{"formula": "PbSnO3", "sg": "P4/mbm, #127", "xc": "DFT-HSE06", "onset of the high-absorption region (α ≥ 10/μm) [eV]": 4.457, "reflectance R at λ = 589 nm [%]": 15.66, "index of refraction n for 589 nm light": 2.310, "extinction coefficient k at 589 nm": 0.000, "index of refraction n for 193 nm light": 2.347, "extinction coefficient k at 193 nm": 1.651}
{"formula": "ZnNbCu4", "sg": "F-43m, #216", "case": "same cell size and shape as MgNbCu4", "xc": "PET-OMat-S (machine-learned potential)", "lowest zone-center optical phonon frequency (negative if imaginary) [cm⁻¹]": 68.30}
{"formula": "Ag2Mn(BO3)2", "sg": "R-3, #148", "xc": "r2SCAN+U", "K0 [GPa]": 129}
{"formula": "Pd4Cu3Ge2", "sg": "C2/m, #12", "xc": "DFT-r2SCAN", "stiffness coefficient c44 [GPa]": 64.6, "stiffness coefficient c55 [GPa]": 44.3, "stiffness coefficient c66 [GPa]": 76.8, "stiffness coefficient c15 [GPa]": 22.4, "stiffness coefficient c25 [GPa]": -15.6, "stiffness coefficient c35 [GPa]": -13.8}
{"formula": "C5H9LiO2", "sg": "P21/c", "xc": "DFT-HSE06", "computed energy gap [eV]": 7.08}
{"formula": "MgHg2F6", "sg": "P42/mnm, #136", "xc": "DFT-r2SCAN", "distance between the nearest magnesium and fluorine atoms [Å]": 1.99, "distance between the nearest mercury and fluorine atoms [Å]": 2.26}
{"formula": "CsMg2Cd2P3", "sg": "R-3m, #166", "xc": "DFT-r2SCAN", "remark": "without LO-TO splitting", "top zone-centre optical mode [cm⁻¹]": 384}
{"formula": "PbYAgF6", "sg": "P-31c, #163", "xc": "DFT-r2SCAN", "hull distance [meV per atom]": 123, "cohesive energy Ec [eV/atom]": 4.68, "ρ [g/cm^3]": 5.35, "SOC-corrected formation energy [eV/atom]": -2.955}
{"formula": "Ca4Ga2Si5", "sg": "P2/m, #10", "xc": "DFT-r2SCAN", "Re(ε) at 633 nm": 3.1, "Im(ε) at 633 nm": 16}
{"formula": "C8H26Al2N4", "sg": "P-1, #2", "case": "(001)-plane biaxial strain: +2%, cell clamped out of plane", "xc": "HSE06+D3", "computed direct gap Eg,dir [eV]": 5.093}
{"formula": "BaSr4Mo5O15", "sg": "P4/mmm", "xc": "r2SCAN+U", "5p-projected electron count per Ba site in the occupied bands": 5.9, "barium 5p band centre (filled states only, Fermi level at zero) [eV]": -12.68, "4d-projected electron count per Mo site in the occupied bands": 3.9, "molybdenum 4d band centre (filled states only, Fermi level at zero) [eV]": -4.60, "2p-projected electron count per O site in the occupied bands": 5.1, "oxygen 2p band centre (filled states only, Fermi level at zero) [eV]": -4.75}
{"formula": "V2WMo", "sg": "Fm-3m, #225", "xc": "DFT-r2SCAN", "majority-minus-minority spin polarisation of the current [%]": 0.00, "lowest Drude plasma frequency in any crystal direction [eV]": 7.74, "ωp (maximum over directions) [eV]": 7.74, "electron mean free path–resistivity product λρ_0 [10⁻¹⁶ Ω m²]": 6.2, "product of bulk resistivity and mean free path along the most favourable axis [10⁻¹⁶ Ω m²]": 6.2, "resistivity–mean free path product along the least favorable axis [10⁻¹⁶ Ω m²]": 6.2}
{"formula": "Mg3Sn", "sg": "P63/mmc, #194", "xc": "DFT-r2SCAN", "G [GPa]": 15, "modulus of elasticity [GPa]": 40}
{"formula": "Nb2AuC", "sg": "R3m", "xc": "DFT-r2SCAN", "DOS(EF) [per eV per atom]": 0.68}
{"formula": "HgTaSe2", "sg": "P-6m2", "xc": "r2SCAN+rVV10", "DOS at the Fermi level (SOC included) [per eV per atom]": 0.57}
{"formula": "LiTa6C6F2", "sg": "P-4m2, #115", "xc": "r2SCAN, for its lowest face", "surface energy [J m-2]": 0.60, "WF [eV]": 3.63}
{"formula": "Zr3SnO8", "sg": "P-43m", "xc": "DFT-r2SCAN", "G [GPa]": 45, "modulus of elasticity [GPa]": 126}
{"formula": "PdP3O9", "sg": "Cc, #9", "xc": "DFT-r2SCAN", "net magnetization [μB/atom]": 0.08}
{"formula": "glassy N28Ti28Mg23Cu21", "xc": "DFT-r2SCAN", "remark": "a learned potential made the glass; the alloy has partly unmixed; some cells are partly ordered", "harmonic heat capacity at 100 K [J/g·K]": 0.276, "harmonic heat capacity at 150 K [J/g·K]": 0.398, "harmonic heat capacity at 200 K [J/g·K]": 0.479, "harmonic heat capacity at 250 K [J/g·K]": 0.533, "harmonic heat capacity at 300 K [J/g·K]": 0.571, "harmonic heat capacity at 400 K [J/g·K]": 0.615}
{"formula": "Ti2PdC", "sg": "R-3m", "xc": "DFT-r2SCAN", "enthalpy of formation [eV/atom]": -0.77}
{"formula": "Na2S2O5", "sg": "P21/c", "xc": "DFT-r2SCAN", "effective mass of electrons [m_0]": 2.60}
{"formula": "Ta2NbFe4Al", "sg": "P4/mmm, #123", "case": "double counting: fixed, bands: r2scan, kelvin: 600", "xc": "r2SCAN+DMFT at 600 K with a fixed double counting", "spectral weight on magnetic ions normalised to the total at the poorer edge of the DMFT energy gap, assigned 0 if there is no gap or a broad band sets it [%]": 0.00}
{"formula": "Ni7Ga", "sg": "P-6m2, #187", "xc": "DFT-r2SCAN", "Re(ε) at 633 nm": -11, "Im(ε) at 633 nm": 22}
{"formula": "glassy SiO2-Y2O3-Al2O3 (molar ratio 77.3:15.3:7.4)", "xc": "r2SCAN+rVV10", "remark": "a learned potential made the glass", "high-frequency dielectric constant": 2.64, "εs": 7.57}